r2SCAN+U run on rutile NiF2 [P42/mnm] finished: rms atomic displacement of nickel per Cartesian direction at 298 K = 0.072 angstrom, rms atomic displacement of fluorine per Cartesian direction at 298 K = 0.095 angstrom